Calculated properties

Calculations on Au3CuSn4 (P-3m1, trigonal) with PBEsol yield a unit-cell volume of 171.6 Å³ and a number of atoms in the cell of 8.